Q: What does HSE give for a (11-20) slab of LiNbO2 (lithium niobite) (space group R3m) (7.2 Å slab)?
A: The surface electron affinity (EA) is 2.4 eV.

Task: estimate the r2SCAN+rVV10 result for the MoTe2 monolayer/Mg(0001) interface.
Answer: unrelaxed work of separation W_sep 0.371 J/m^2, interlayer distance 3.11 Å, work function Φ of the contact 3.94 eV and vacuum level (VL) shift due to the added sheet 0.236 eV

Q: What does r2SCAN+U give for the bismuth cobalt palladium oxide Bi2CoPdO6 (space group P2_1/c)?
A: The net spin moment is 0.0 μB per atom.

Task: estimate the r²SCAN result for Sc4NiRh2Zn (space group R-3m).
Answer: spectral width of the hyperbolic regime 0.00 eV and avg. Im ε_inter for λ from 800 to 2500 nm 30

Q: What does r²SCAN give for a random alloy of Ta0.5Mo0.5 (space group Im-3m)?
A: The energy of mixing is -121.3 meV/atom, the enthalpic interaction parameter is -0.485 eV per shared site, the ρ is 13.77 g/cc and the excess volume over the linear Vegard interpolation between end members is -0.7 %.

Q: What does r2SCAN+U give for Cr2O14P4Ra (space group P-1)?
A: The formation energy relative to the convex hull is 0.0 meV/atom, the ρ is 3.98 g/cc and the formation energy with SOC is -2.651 eV per atom.

Task: estimate the HSE result for the potassium lithium copper bromide KLiCuBr4 (space group P-1).
Answer: maximum absolute local magnetic moment on Cu (atomic-sphere integration) 0.57 Bohr magnetons

Q: What does r²SCAN give for Na2AuSn3 intermetallic (space group P6_3/mmc)?
A: The bulk resistivity times mean free path along the axis where the product is largest is 77.5 ×10⁻¹⁶ Ω m².

Task: estimate the r²SCAN result for HoPO4 (holmium phosphate) (space group I4_1/amd) (remark: 4f levels left out).
Answer: theoretical direct band gap 6.91 eV

Q: What does r2SCAN+rVV10 give for C21H14N4 (space group P-1)?
A: The conduction-band effective mass is 8.10 m0.

Q: What does AM05 give for the magnesium cadmium zinc sulfide Mg2Cd2Zn3S7 (space group Cm) (remark: doubtful: it includes the strain energy of another functional's geometry)?
A: The formation enthalpy is -0.9 eV per atom.

Q: What does r²SCAN give for the copper indium gallium germanide CuIn3Ga3Ge2 (space group P-62m)?
A: The ε2 at 3 eV excluding the intraband (Drude) term is 10 and the ε2 at 5 eV excluding the intraband (Drude) term is 2.8.

Task: estimate the HSE result for C4H4O4 (space group P2_1/c).
Answer: theoretical E_gap 4.5 eV

Task: estimate the HSE result for a (10-10) slab of Ca2RuGa3 intermetallic (space group P6_3/mmc) (14.2 Å slab).
Answer: WF 2.7 eV

Q: What does PBEsol+DMFT at 600 K with a fixed double counting give for InK4SbTe8Ti4 (space group P3m1) (double counting: fixed, kelvin: 600)?
A: The magnetic-ion contribution to the states at the poorer edge of the DMFT gap (0 if there is no gap or a wide band sets it) is 0.00 %.

Task: estimate the r²SCAN result for ZnS (zinc sulfide) (space group P3m1) (at T = 600 K).
Answer: κ_lat 12 W m⁻¹ K⁻¹, isotopically pure lattice thermal conductivity 13 W m⁻¹ K⁻¹, lattice thermal conductivity at a crystallite size of 100 nm 5.9 W m⁻¹ K⁻¹, phononic thermal diffusivity 6.0 mm²/s, constant-volume heat capacity 2.06 MJ/(m³ K) and heat-capacity-weighted anharmonic linewidth-to-frequency ratio in percent 4.0

Task: estimate the HSE06 + SOC result for conduction electrons in AsInSe (space group Pnma).
Answer: S at carrier concentration 1e+18 cm⁻³ and T = 300 K -369 uV/K and S at carrier concentration 1e+19 cm⁻³ and T = 300 K -180 uV/K

Q: What does HSE06 + SOC give for conduction electrons in sodium barium palladium hydride NaBaPdH3 (space group P6_3/mmc)?
A: The peak τ-scaled power factor σS²/τ at room temperature is 30 ×10¹⁰ W/(m K² s), the peak τ-scaled power factor σS²/τ at 600 K is 78 ×10¹⁰ W/(m K² s) and the peak τ-scaled power factor σS²/τ at 900 K is 110 ×10¹⁰ W/(m K² s).

Q: What does HSE06 + SOC give for AsBi2Mg6N (space group Fm-3m)?
A: The intrinsic thermopower at room temperature with a scattering rate proportional to the density of states is -618 uV/K, the intrinsic thermopower at 600 K with a scattering rate proportional to the density of states is -290 uV/K and the intrinsic thermopower at 900 K with a scattering rate proportional to the density of states is -189 uV/K.

Task: estimate the r²SCAN result for NbV2Pt8 (space group C2/m).
Answer: principal EFG component Vzz at the Nb site -1.62 ×10²¹ V/m², Nb quadrupolar asymmetry parameter ηQ 0.33, absolute value of the nuclear quadrupole coupling constant of niobium 12.5 MHz, highest-frequency Nb NQR line 2.07 MHz and principal EFG component Vzz at the V site -1.11 ×10²¹ V/m²

Q: What does r²SCAN give for the rubidium gold oxide RbAuO (space group I4/mmm)?
A: The Fröhlich α (holes) is 8.01 and the average energy of the polar longitudinal-optic modes is 20 meV.

Q: What does r2SCAN+U give for CaCo2(PO4)2 (space group P-1)?
A: The formation enthalpy is -2.4 eV per atom.

Q: What does r²SCAN give for the yttrium manganese ruthenium germanide YMnRuGe2 (space group I-4m2)?
A: The net spin moment is 0.6 μB per atom.

Task: estimate the r2SCAN+rVV10 result for a NbAs(001) [I4_1md]/TiN(100) [Fm-3m] junction.
Answer: contact potential Vc 1.45 eV

Task: estimate the r2SCAN+rVV10 with HSE06 band edges result for interstitial Te in K2Te (space group Fm-3m) (remark: further charges may be stable).
Answer: number of unpaired electrons in the +2 charge state 0.00, number of unpaired electrons in the 0 charge state 0.00, number of unpaired electrons in the -1 charge state 1 and number of unpaired electrons in the -2 charge state 0.00

Task: estimate the r2SCAN+U result for FeO8P2Yb (space group C2/m).
Answer: electron DOS mass mde 28 m0, conduction-band effective DOS at room temperature 3.7e+21 per cm³, energy separation to the next conduction band of the same spin 1.87 eV, hole effective mass mp* 2.5 m0, density-of-states mass md* for holes 4.1 m0 and effective valence band density of states (300 K) 2.1e+20 per cm³

Task: estimate the r²SCAN result for N_O in baddeleyite-type hafnium oxide (remark: N_O(+5) may not be converged).
Answer: (+5/+4) thermodynamic transition level above the valence band edge -0.15 eV

Task: estimate the r²SCAN result for Lu2ZnNi2 intermetallic (space group Immm).
Answer: formation enthalpy -0.5 eV per atom

Task: estimate the SG4 result for GeIn2Te (space group I-42d) (+0.8% (001) biaxial strain).
Answer: lowest optical phonon frequency at Γ (imaginary shown as negative) 34.61 1/cm

Task: estimate the r²SCAN result for V3Mn intermetallic (space group R-3m).
Answer: formation enthalpy -0.1 eV per atom

Task: estimate the PET-MAD-S 1.6 (machine-learned potential) result for GeMg2Pb3Sn2Te8 (space group C2/m) (remark: without LO-TO splitting).
Answer: highest phonon wavenumber at q = 0 (without LO–TO splitting) 166 1/cm

Q: What does r2SCAN+rVV10 give for In4SSe3 (space group P6_3mc)?
A: The B0 is 29 GPa.